DFT results

| Formula | Symmetry | System | Method | Remark | Result |
|---|---|---|---|---|---|
| trigonal MgS5Zn4 | P3m1 | Zn antisite on the S site, Wyckoff position 1b at (1/3, 2/3, 0.82) | r2SCAN with HSE06 band edges | - | 300 K emission peak width (FWHM) for capture of a CBM electron by the +2 charge state 0.49 eV |
| TaI2Cl3 | P-1 | I vacancy, site 2i at 0.5 0.61 0.35 | r2SCAN+rVV10 with HSE06 band edges | further charges may be stable | PL FWHM (300 K, hole capture, initial charge 0) 0.27 eV |
| tetragonal barium calcium tungstate (Ba2CaWO6) | I4/m | La incorporated on the Ca sublattice | r2SCAN with HSE06 band edges | further charges may be stable | PL FWHM (300 K, hole capture, initial charge 0) 0.62 eV |
| monoclinic Cs3PmPr2S6 | C2/m | Pm vacancy | r2SCAN+rVV10 with HSE06 band edges | further charges may be stable | 300 K emission peak width (FWHM) for capture of a CBM electron by the -2 charge state 0.41 eV |
| zircon-type hafnium silicate | - | Ta incorporated on the Si sublattice | DD-RSH-CAM | - | PL FWHM (300 K, hole capture, initial charge 0) 0.80 eV |
| orthorhombic B2Ba4N4O | Cmce | K incorporated on the Ba sublattice, site (0, 0.19, 0.31), multiplicity 8, Wyckoff letter f | r2SCAN with HSE06 band edges | further charges may be stable | 300 K emission peak width (FWHM) for capture of a CBM electron by the 0 charge state 0.45 eV |
| orthorhombic Ca2O4Ti | Pnma | Cl incorporated on the O sublattice, Wyckoff position 8d at (0.16, 0.54, 0.28) | r2SCAN with HSE06 band edges | - | PL FWHM (300 K, hole capture, initial charge 0) 0.72 eV |
| triclinic Ca2O10Si2SnTi | P-1 | P incorporated on the Si sublattice | r2SCAN with HSE06 band edges | further charges may be stable | PL FWHM (300 K, hole capture, initial charge 0) 0.71 eV |
| 4H-SiC | P63mc | interstitial Mn | r2SCAN with HSE06 band edges | further charges may be stable | 300 K emission peak width (FWHM) for capture of a CBM electron by the +2 charge state 0.40 eV |
| CaTi2O5 | Pbam | Ca on Ti's site, site 4h at 0.12 0.64 0.5 | r2SCAN with HSE06 band edges | - | 300 K emission peak width (FWHM) for capture of a CBM electron by the -1 charge state 0.74 eV |
| chalcopyrite cadmium silicon arsenide | I-42d | Cd antisite on the As site | r2SCAN with HSE06 band edges | - | PL FWHM (300 K, hole capture, initial charge 0) 0.25 eV |
| sinoite (disilicon dinitride oxide) | - | Sb incorporated on the Si sublattice | r2SCAN with HSE06 band edges | further charges may be stable | 300 K emission peak width (FWHM) for capture of a CBM electron by the 0 charge state 0.76 eV |
| cubic Ga5O12Sc3 | Ia-3d | Mn incorporated on the Sc sublattice | r2SCAN with HSE06 band edges | further charges may be stable | 300 K emission peak width (FWHM) for capture of a CBM electron by the 0 charge state 0.75 eV |
| monoclinic Li5O6Re | C2/m | Tb incorporated on the Li sublattice, Wyckoff site 4g, x = 0, y = 0.32, z = 0 | r2SCAN with HSE06 band edges | further charges may be stable | PL FWHM (300 K, hole capture, initial charge +1) 0.66 eV |
| tetragonal F2Sr2Te | I4/mmm | F vacancy | r2SCAN with HSE06 band edges | - | 300 K emission peak width (FWHM) for capture of a CBM electron by the +1 charge state 0.52 eV |
| hexagonal O9Sr4Ta2 | P63/m | Sr self-interstitial | r2SCAN with HSE06 band edges | further charges may be stable | PL FWHM (300 K, hole capture, initial charge +1) 0.68 eV |
| monoclinic N3WY | C2/c | interstitial H atom | r2SCAN with HSE06 band edges | - | PL FWHM (300 K, hole capture, initial charge 0) 0.43 eV |
| Ba2SrAs4 | Fdd2 | C on As's site, site 16b at 0.08 0 0.01 | r2SCAN+rVV10 with HSE06 band edges | - | PL FWHM (300 K, hole capture, initial charge -1) 0.33 eV |
| rhombohedral B2K2O6Zr | R-3m | Nb incorporated on the Zr sublattice | r2SCAN with HSE06 band edges | - | PL FWHM (300 K, hole capture, initial charge 0) 0.80 eV |
| monoclinic hafnia | - | Sn incorporated on the Hf sublattice | r2SCAN with HSE06 band edges | further charges may be stable | PL FWHM (300 K, hole capture, initial charge -2) 0.64 eV |
| rock salt barium sulfide | - | N incorporated on the S sublattice | r2SCAN+rVV10 with HSE06 band edges | further charges may be stable | PL FWHM (300 K, hole capture, initial charge -1) 0.43 eV |
| BeCdSi2P4 | I-4 | O on P's site | r2SCAN with HSE06 band edges | further charges may be stable | PL FWHM (300 K, hole capture, initial charge -1) 0.41 eV |
| Ca3AsCl3 | Pm-3m | As vacancy | r2SCAN+rVV10 with HSE06 band edges | further charges may be stable | 300 K emission peak width (FWHM) for capture of a CBM electron by the +2 charge state 0.38 eV |
| monoclinic Cd2K3O6Sb | C2/m | N incorporated on the O sublattice, on the 4i (0.27, 0, 0.69) site | r2SCAN with HSE06 band edges | - | PL FWHM (300 K, hole capture, initial charge -1) 0.53 eV |